Holes in Cu2ZnSiSe2S2 (C2) was studied in HSE06 + spin-orbit coupling, where its 300 K Seebeck coefficient when doped to 1e+18 carriers per cubic centimeter equals 530 uV/K, its 300 K Seebeck coefficient when doped to 1e+19 carriers per cubic centimeter equals 337 uV/K, its 300 K Seebeck coefficient when doped to 1e+20 carriers per cubic centimeter equals 169 uV/K and its 300 K Seebeck coefficient when doped to 1e+21 carriers per cubic centimeter equals 80 uV/K.
Ca2InGaO5 (Cmc21) was studied in r2SCAN, where its Pugh's ductility index (B/G) equals 1.98, its longitudinal elastic wave velocity (v_l) equals 6.52 km s⁻¹, its transverse sound velocity equals 3.58 km s⁻¹, its average speed of sound equals 3.99 km s⁻¹, its T_D equals 507 K and its minimum lattice thermal conductivity equals 1.4 W/m·K.